Within r2SCAN, ordered In2.5Ga0.5Sn2 [P4/mmm] is found to have a ρλ figure of merit along the worst transport axis of 8.14 ×10⁻¹⁶ Ω m².
Al4PtAcSi2 [P4/mmm] was studied in r2SCAN, where its density of states at the Fermi energy including spin-orbit interaction equals 0.26 per eV per atom.
C11H9F2N3O2 [P21] was studied in r²SCAN + spin-orbit coupling, where its SOC-induced valence-band spin splitting equals 0.00 meV and its CB spin splitting equals 0.00 meV.
Within r²SCAN+rVV10, for the best-conducting or the mean polarisation, NaCd4O5 [Immm] is found to have an energy of the lowest-lying plasmon mode for the most conducting or the mean polarization of 1.65 eV.
MoRuAl [I4mm] was studied in PET-OMat-S (machine-learned potential), where its elastic stiffness coefficient c44 equals 145.6 GPa, its Poisson's ratio ν_H in the Hill approximation equals 0.268, its aggregate compressional wave velocity V_P equals 6.523 km s⁻¹, its isotropic aggregate V_S equals 3.671 km s⁻¹ and its θ_D^el equals 499.8 K.
Within PET-OMat-S (machine-learned potential), La4SiGeS2 [I-4m2] is found to have a frequency of the lowest Γ-point optical mode (negative values denote imaginary frequencies) of 80.63 1/cm.
Ta2VMn3 [P4/mmm] was studied in r2SCAN, where its DOS at the Fermi level equals 0.24 per eV per atom.
V2CuAg2BaO8 [P-1] was studied in r2SCAN, where its conduction-band effective mass along a equals 23 m₀.
Within r2SCAN, a (051)-oriented SnCu2O3 surface [Imm2] (top layer O, then SnO and, on the other side, top layer CuO, then Cu) is found to have an average surface formation energy of 0.44 J/m² and a tensile surface stress averaged over both faces and all in-plane directions of 0.7 N/m.
Within r²SCAN+rVV10, NpPr3Rb4S8 [R-3m] is found to have a V/N of 29.3 Å^3/atom.
Within r²SCAN + spin-orbit coupling, Sn5O6 [P21/c] is found to have a SOC-induced valence-band spin splitting of 0.00 meV, a valence-band spin-splitting coefficient α of 0.00 eV Å, a CB spin splitting of 0.00 meV and a spin-splitting parameter α of the conduction band of 0.00 eV Å.
CuPd2In [Fm-3m] was studied in PBEsol (remark: without LO-TO splitting), where its highest Γ-point phonon frequency equals 192 1/cm.
SrRh2GaSn [P4/nmm] was studied in r2SCAN, where its ρ equals 7.76 g/cm3.
Within r2SCAN, V2Ta6LaSr7O24 [R3] is found to have a V/N of 12.9 Å^3/atom.
Ba3Ga3TaSi2O14 [P321] was studied in r2SCAN, where its electron Fröhlich parameter α_e equals 2.97, its electron polaron stabilization energy equals 173 meV, its polaron effective mass m*_p (electron) equals 1.3 m₀, its hole Fröhlich parameter α_h equals 8.60 and its average longitudinal optical (LO) phonon energy equals 56 meV.
Within r2SCAN, a (110)-oriented Zn8Pt3Ta19 surface [Cm] is found to have a γ_surf of 2.25 J/m².
WTi5C4Si2 [P3m1] was studied in PBEsol, where its frequency of the lowest Γ-point optical mode (negative values denote imaginary frequencies) equals 84.50 1/cm, its phonon-limited basal-plane resistivity at 300 K equals 18.90 micro-ohm cm, its c-axis electron-phonon resistivity at 300 K equals 34.03 micro-ohm cm, its e-ph coupling constant equals 0.300 and its electronic MFP λ_e (T = 300 K) equals 9.272 nm.
Within r2SCAN, CsRe(CN)3 [Fm-3m] is found to have a net spin moment of 0.00 Bohr magnetons per atom.
Within r2SCAN, BiSm3O7 [Cmcm] is found to have an E(VB) − E(VB−1) of 0.00 eV.
Mg3SbAs [P3m1] (temperature: 600, bands: hse06, carriers: electrons, doping: 19) was studied in perturbation theory (r²SCAN), where its ion-clamped dielectric constant passed to AMSET equals 10.2.
Within r2SCAN, TiMnCu2S4 [I-42m] is found to have a Neel temperature of 4.2 K, a molecular-field ordering temperature of 19 K, a Curie–Weiss θ of -46 K and a magnon energy bandwidth of 2.2 meV.
PdIr2Mg6 [P-3m1] was studied in r2SCAN (remark: metallic, and in good metals electrons carry most of the heat), where its bulk-to-shear modulus ratio equals 2.05, its longitudinal sound velocity equals 4.64 km s⁻¹, its shear wave velocity equals 2.53 km s⁻¹, its mean sound velocity v_m equals 2.82 km s⁻¹, its Debye temperature equals 329 K and its minimum lattice thermal conductivity κ_min equals 0.83 W/m-K.
SrSO4 [P21/c] was studied in r2SCAN, where its hole effective mass m_h* normal to the (001) plane equals 4.8 m₀, its b-axis hole mass m_h,b equals 9.3 m₀ and its hole eff. mass (a direction) equals 20 m₀.
Within HSE06, C11H11FN2O [P21] is found to have a calculated minimum direct energy gap of 5.02 eV and a calculated E_gap with SO coupling of 4.97 eV.
Within HSE06 + spin-orbit coupling, electrons in Sr2ScAlO5 [Ima2] is found to have a Seebeck coefficient α for a doping density of 1e+18/cm³ at 600 K of -500 uV/K, a Seebeck coefficient α for a doping density of 1e+19/cm³ at 600 K of -304 uV/K and a Seebeck coefficient α for a doping density of 1e+20/cm³ at 600 K of -129 uV/K.
Pt3Pd4Fe2 [C2/m] was studied in r2SCAN, where its bulk modulus K equals 210 GPa.
a (100)-oriented Cu2MgSiS4 surface [I-42m] (8.1 Å film) was studied in r2SCAN, where its mean distance to the closest neighbouring atom equals 2.175 angstrom, its extent of the slab's atomic coordinates along the surface normal equals 8.128 angstrom and its min. internuclear distance equals 2.084 angstrom.
MgGeAs2 [I-42d] (temperature: 300, mass of: Mg, mass: 112.4) was studied in Boltzmann equation in PET-MAD, on a structure that the potential relaxed and DFT didn't, with Mg's mass set to 112.4, where its relative coherence contribution to the lattice thermal conductivity at 300 K (BTE, machine-learned potential, mass of one element modified) equals 1.00 %, its Γ_4ph/Γ_total of heat-carrying modes (300 K, MLIP-based BTE, modified mass for one element) equals 8.0 %, its phonon mean free path at 50% cumulative lattice thermal conductivity at 300 K (BTE, machine-learning potential, one element's mass changed) equals 190.7 nm, its a-axis lattice thermal conductivity at 300 K (BTE, machine-learned potential, atomic mass of one element modified) equals 10.57 W/m-K, its b-axis lattice thermal conductivity κ_lat at 300 K with mass substitution on one element (machine-learned interatomic potential, phonon BTE) equals 10.57 W/m-K and its c-axis lattice thermal conductivity κ_l at T = 300 K from Boltzmann transport with a machine-learning force field (MLFF) and a modified mass for one atomic species equals 10.14 W/m-K.
Within MACE-MPA-0 (machine-learned potential), ordered Sn0.5Si0.5O2 [P2221] is found to have a V/N of 18.7 Å^3/atom.
a (001)-oriented In2Te surface [Cmcm] (top layer In2Te, then In2Te) was studied in r²SCAN+rVV10, where its γ_surf equals 0.22 J/m².
Within r²SCAN+rVV10 with HSE06 band edges, a cobalt-for-copper substitution (Co_{Cu}) in GaInCu2Te2Se2 [C2] (site 2b at 0 0.27 0.5, in the growth that favours it most) (remark: further charges may be stable) is found to have a formation energy with the Fermi level at midgap of 0.37 eV.
SiH3Cl [Pmn21] was studied in r²SCAN+D3(BJ), where its frequency of the lowest Γ-point optical mode (negative values denote imaginary frequencies) equals 65.64 1/cm.